First-principles data

compound & theory & remark & result \\
\hline
cubic SrTl(110) grown on orthorhombic Sc2Te3(001) & r2SCAN+rVV10 & this method failed a lab check: work of separation & work of separation per unit area 1.09 J/m² \\
rhombohedral GeTe(11-20) grown on cubic NbRuSb(110) & r2SCAN+rVV10 & - & work of separation per unit area 2.03 J/m²; shortest nearest-neighbour distance across the interface 2.53 Å; dipole-induced potential shift at the interface 0.47 eV \\
Tl(0001)/Ti-terminated Ti5Si3(10−11) (Mn5Si3 structure) & r2SCAN+rVV10 & - & interface separation energy 1.79 J/m²; work of adhesion W_ad (at most 2γ_metal) 0.94 J/m²; Young–Dupré contact angle 0 deg; vertical distance across the interface 1.81 Å \\
Hf(0001)/TiN(110) (rock salt structure) & r2SCAN+rVV10 & this method failed its lab check & interface separation energy 4.22 J/m²; work of adhesion W_ad (at most 2γ_metal) 4.22 J/m²; Young–Dupré contact angle 19 deg \\
Fm-3m MgO(100) on F-43m LuNiSb(110) & r2SCAN+rVV10 & - & work of separation per unit area 0.943 J/m²; shortest nearest-neighbour distance across the interface 2.30 Å; dipole-induced potential shift at the interface -1.58 eV \\
tetragonal TiAlN2(001) [rock salt (100)] grown on orthorhombic Ag3AsS4(010) & r2SCAN+rVV10 & this method failed a lab check: work of separation & work of separation per unit area 1.72 J/m² \\
cubic YSe(100) grown on hexagonal LiO(10-12) & r2SCAN+rVV10 & this method failed a lab check: work of separation & work of separation per unit area 4.91 J/m² \\
cubic RuAl(100) grown on tetragonal Si3Ge(110) [diamond structure (100)] & r2SCAN+rVV10 & this method failed a lab check: work of separation & work of separation per unit area 5.82 J/m² \\
Pbcn V2C(010) on P63/mmc V2AlC(0001) & r2SCAN+rVV10 & - & work of separation per unit area 5.24 J/m²; shortest nearest-neighbour distance across the interface 2.14 Å; contact potential difference -1.21 eV \\
tetragonal Ta2Si(101) grown on orthorhombic GeSe(100) & r2SCAN+rVV10 & this method failed a lab check: work of separation & work of separation per unit area 2.19 J/m² \\
orthorhombic TiGe2(111) grown on tetragonal BaTiO3(210) & r2SCAN+rVV10 & this method failed a lab check: work of separation & work of separation per unit area 1.10 J/m² \\
rhombohedral BaTiO3(11-20) grown on tetragonal Zn3P2(100) & r2SCAN+rVV10 & - & work of separation per unit area 1.12 J/m²; shortest nearest-neighbour distance across the interface 1.96 Å; dipole-induced potential shift at the interface -1.51 eV \\
hexagonal PdTe(0001) grown on orthorhombic Cu2SnTe3(010), coincidence cell 3 & r2SCAN+rVV10 & - & work of separation per unit area 0.324 J/m²; shortest nearest-neighbour distance across the interface 2.56 Å; contact potential difference 0.280 eV \\
orthorhombic SrV2O6(001) grown on ferroelectric orthorhombic HfO2(110) & r2SCAN+rVV10 & - & work of separation per unit area 1.56 J/m²; shortest nearest-neighbour distance across the interface 1.93 Å; dipole-induced potential shift at the interface 0.33 eV \\
tetragonal CuInS2(103) grown on tetragonal CuAlSe2(103), coincidence cell 4 & r2SCAN+rVV10 & - & work of separation per unit interface area 1.75 J/m²; smallest atom-to-atom distance between the two slabs 2.25 Å; dipole-induced energy shift at the interface 0.09 eV \\
hexagonal Ta2AlC(0001) grown on hexagonal Ta4AlC3(0001) & r2SCAN+rVV10 & - & work of separation per unit area 6.44 J/m²; shortest nearest-neighbour distance across the interface 3.03 Å; contact potential difference 0.148 eV \\